First-principles data

Formula	Space group	Method	Magnetic moment [μB per formula unit]
MnBi2Tl3Se6	C2/m	r²SCAN+rVV10	4.10